Compound	Symmetry	Theory	RI (long-wavelength limit)	High-frequency dielectric constant	n(589 nm)	Long-wavelength refractive-index anisotropy	Refractive-index anisotropy at 589 nm	Abbe number
CrCl2F	Immm	r²SCAN+U+rVV10 shifted to the HSE06 gap	1.90	3.63	1.96	0.347	0.398	23